First-principles data

DFT-HSE06 run on HfZrIr₄Ga₂ (Cmmm, #65) finished: density of states within about 0.4 eV of the Fermi level = 0.179 states/eV per atom, shear modulus (Hill average) = 106.4 GPa, Young's modulus (Hill average) = 277.6 GPa, highest zone-centre vibration of the computed cell = 268.5 cm⁻¹, energy of mixing from HfIr2Ga and ZrIr2Ga in the I4/mmm structure = -0.073 meV/atom, Poisson's ratio (Hill average) = 0.304